Task: estimate the HSE06 with r²SCAN's spin-orbit shift result for monolayer YOBr stacked on monolayer MoS2.
Answer: calculated energy gap of MoS2 2.07 eV and calculated energy gap of YOBr 5.89 eV

Task: estimate the HSE06 with r²SCAN's spin-orbit shift result for WTeS on HfSSe.
Answer: calculated energy gap of HfSSe 1.41 eV and calculated energy gap of WTeS 1.65 eV

Task: estimate the HSE06 with r²SCAN's spin-orbit shift result for monolayer GeH stacked on monolayer MgAl2Se4.
Answer: calculated energy gap of MgAl2Se4 2.10 eV and calculated energy gap of GeH 1.95 eV

Task: estimate the HSE06 with r²SCAN's spin-orbit shift result for monolayer WTeS stacked on monolayer WTeSe.
Answer: calculated energy gap of WTeSe 1.493 eV and calculated energy gap of WTeS 1.649 eV

Q: What does HSE06 with r²SCAN's spin-orbit shift give for monolayer LaOBr stacked on monolayer SbI3?
A: The calculated energy gap of SbI3 is 2.42 eV and the calculated energy gap of LaOBr is 5.54 eV.

Q: What does HSE06 with r²SCAN's spin-orbit shift give for monolayer InSe stacked on monolayer ZrSe2?
A: The calculated energy gap of ZrSe2 is 1.075 eV and the calculated energy gap of InSe is 2.388 eV.

Q: What does HSE06 with r²SCAN's spin-orbit shift give for monolayer ZrS2 stacked on monolayer WSe2?
A: The calculated energy gap of WSe2 is 1.72 eV and the calculated energy gap of ZrS2 is 1.98 eV.